Computed values

Compound  Symmetry  Theory  Result
Sr2Cu2InSi  P4mm  r2SCAN meta-GGA  cell volume V (6 atoms) 144.0 Å³
MoRuAg  I4mm  r2SCAN meta-GGA  cell volume V (6 atoms) 94.97 Å³; volume per atom 15.83 Å³
K2LiFe3Se4  C2/c  r2SCAN meta-GGA  cell volume V 892.8 Å³; number of atoms in the cell 40
GaAlAs2  P3m1  GFN1-xTB (tight binding)  cell volume V 91.25 Å³; number of formula units Z 1
beta-CsSiH3  -  r2SCAN meta-GGA  cell volume V 212.6 Å³; number of formula units Z 2
NbAuIn  P63/mmc  MS1  cell volume V (6 atoms) 110.7 Å³
Pd8AgAl2  Immm  r2SCAN meta-GGA  cell volume V (22 atoms) 334.2 Å³; volume per atom 15.19 Å³
CsLaTl2I6  R3  WC  cell volume V (hexagonal axes) 1454 Å³; number of formula units Z 3
Sr2TiSnO6  Fm-3m  PET-MAD-S 1.6 (machine-learned potential)  cell volume V (Z = 4) 506.9 Å³; volume per atom 12.67 Å³
Mo3B4  Immm  r2SCAN meta-GGA  cell volume V 134.4 Å³; number of formula units Z 2; volume per atom 9.600 Å³
NaAl4W3Re4O27  Pc  r2SCAN meta-GGA  cell volume V (Z = 2) 1012 Å³
Sc2NiAgC  P4/mmm  r2SCAN meta-GGA  cell volume V (Z = 1) 77.25 Å³